a-Se-Te-Ge (36.1 at.% Te and 18 at.% Ge, balance Se) by r²SCAN+D3 (remark: a learned potential made the glass) → formation energy -0.048 eV/atom
amorphous Si77La16Ti7 oxynitride with 20% N by r2SCAN (remark: a learned potential made the glass) → formation energy -2.624 eV/atom
amorphous Ge24As5S35.5Te35.5 by r²SCAN+D3 (remark: a learned potential made the glass) → formation energy -0.108 eV/atom